Computed values

DFT-r2SCAN run on UPt2Si2 (space group P4/nmm) finished: nearest neighbours (Pt–Si) = 2.39 Å, nearest neighbours (U–Si) = 3.19 Å